DFT results

Sb1 Th1 Zr1 [P4/nmm, tetragonal]
functional: DFT-r2SCAN
total spin moment: 0.00 μB per formula unit

gallium vanadate (GaVO4) [P2/c, monoclinic]
functional: HSEsol
total spin moment: 0.00 μB/formula unit

Ag1 Re1 Te4 [P21/c, monoclinic]
functional: r2SCAN+rVV10
net magnetic moment: 0.00 μB/formula unit

F6 Ga1 In1 Mg1 [Pnma, orthorhombic]
functional: DFT-r2SCAN
magnetic moment: 0.00 μB/formula unit

Cu21 S40 Se4 W11 [P1, triclinic]
functional: DFT-r2SCAN
remark: the magnetic order is undecided
net magnetisation: 0.54 μB per formula unit

Ca4Yb [P63/mmc]
functional: r2SCAN+rVV10
total magnetic moment: 0.37 μB per formula unit

Bi1 K2 O6 Ru1 [Fm-3m, cubic]
functional: PBEsol+SOC
remark: another spin order may be lower
total magnetic moment per formula unit: 0.98 μB

Mo2 Te8 Ti1 V1 [Pmm2, orthorhombic]
functional: r2SCAN+rVV10
remark: another spin order may be lower
total magnetic moment per formula unit: 0.76 μB

Pd2 Si3 [P63/mmc, hexagonal]
functional: DFT-r2SCAN
magnetic moment: 0.00 μB/formula unit

La4 O5 Te1 [P-3m1, trigonal]
functional: DFT-r2SCAN
total magnetic moment per formula unit: 0.00 μB

Cr2 O10 Ti1 V2 [P21/c, monoclinic]
functional: r2SCAN+U
total magnetic moment per formula unit: 3.0 μB

Ga2 O1 Sc2 Y2 [I4/mmm, tetragonal]
functional: DFT-r2SCAN
total spin moment: 0.00 μB per formula unit

As1 Sn1 Te3 [R3m, rhombohedral]
functional: r2SCAN+rVV10
net magnetic moment: 0.00 μB/formula unit

Al7 Ca2 Si1 [P4mm, tetragonal]
functional: DFT-r2SCAN
total magnetic moment per formula unit: 0.00 μB

CuHg2GaTe4 [I-4]
functional: r2SCAN+rVV10
total magnetic moment per formula unit: 0.00 μB

Cu2 F6 Rh1 [Pnnm, orthorhombic]
functional: DFT-r2SCAN
magnetic moment: 1.00 μB/formula unit

CsBF4 [F-43m]
functional: DFT (LDA)
net magnetic moment: 0.00 μB per formula unit

K2 Mo1 N12 Nb2 Si6 [P-62m, hexagonal]
functional: DFT-r2SCAN
net magnetic moment: 0.00 μB/formula unit

Ra2FePaO6 [Fm-3m]
functional: r2SCAN+U
total magnetic moment per formula unit: 0.00 μB

Cu2 Mn2 Ni1 [I4/mmm, tetragonal]
functional: DFT-r2SCAN
magnetic moment: 8.80 μB per formula unit

Cs5 Ga24 Th10 [Pmm2, orthorhombic]
functional: r2SCAN+rVV10
remark: the magnetic order is undecided
total spin moment: 0.71 μB/formula unit

Cu5 O13 P3 [P21/m, monoclinic]
functional: DFT-r2SCAN
net moment: 0.00 μB/formula unit

Co2 Si5 Y1 [P4mm, tetragonal]
functional: DFT-r2SCAN
net magnetisation: 0.00 μB per formula unit

Ce1 F8 Na1 Rb2 [I-4m2, tetragonal]
functional: DFT-r2SCAN
net magnetic moment: 1.00 μB per formula unit

Fe6 N1 O1 [R-3, rhombohedral]
functional: PBEsol+SOC
remark: another spin order may be lower
magnetic moment: 11.64 μB/formula unit

Co1 Ru2 Zr3 [P4/mmm, tetragonal]
functional: DFT-r2SCAN
net moment per formula unit: 1.19 μB

K2Ra2BaO4 [R-3m]
functional: DFT-r2SCAN
total magnetic moment per formula unit: 0.00 μB

Cd1 Fe2 O6 Sr1 [R32, rhombohedral]
functional: DFT-r2SCAN
total spin moment: 0.00 μB per formula unit

Ag1 F6 Ra1 [R-3m, rhombohedral]
functional: DFT-r2SCAN
total magnetic moment: 1.00 μB per formula unit

N3 Ru2 Zr1 [I4/mmm, tetragonal]
functional: optB88-vdW
remark: another spin order may be lower
total spin moment: 1.24 μB/formula unit

half-Heusler TiFeSb
functional: DFT-PBE
total spin moment: 0.88 μB per formula unit

V4Ni2Rh3 [C2/m]
functional: DFT-r2SCAN
net magnetisation: 0.00 μB per formula unit